| Compound | Space group | Functional | Result |
|---|---|---|---|
| In2O2BrI | P4mm | PBE+D3 | unit cell volume 128.8 Å³; number of atoms in the cell 6 |
| Mo2CrB2 | P4/mbm | DFT (PBE) | unit cell volume (Z = 2) 106.0 Å³; volume per atom 10.60 Å³ |
| stannite Cu2HgSnSe4 | - | DFT (r2SCAN) | unit cell volume (16 atoms) 394.9 Å³ |
| orthorhombic Co7 Mn3 Si2 | Immm | DFT (r2SCAN) | unit cell volume (Z = 2) 267.8 Å³ |
| trigonal Hf2 Se6 Sn1 | P-3m1 | rVV10 | unit cell volume 236.7 Å³; number of atoms in the cell 9 |
| rhombohedral Ag1 In1 O3 Zn1 | R3m | DFT (r2SCAN) | unit cell volume (hexagonal axes) 247.5 Å³; number of formula units Z 3 |
| tetragonal Cu3 In3 Se8 Si1 | P-4 | r2SCAN+SOC | unit cell volume (15 atoms) 371.1 Å³ |
| tetragonal Ca1 F6 Zr1 | P4_2/mcm | PBE0 | unit cell volume 208.6 Å³; number of atoms in the cell 16 |
| α-Cu3V2O8 | P-1 | r2SCAN+U | unit cell volume 155.5 Å³; number of formula units Z 1 |
| rhombohedral Al2 Ga4 In1 N7 | R3m | GFN1-xTB (tight binding) | unit cell volume (hexagonal axes, Z = 3) 561.5 Å³; volume per atom 13.37 Å³ |
| orthorhombic Cr1 Ir4 Ru1 | Amm2 | MACE-MPA-0 (machine-learned potential) | unit cell volume 167.5 Å³; number of atoms in the cell 12; volume per atom 13.96 Å³ |
| CaSc2TiO6 | Imm2 | rigid-ion Morse (force field) | unit cell volume 244.3 Å³; number of formula units Z 2 |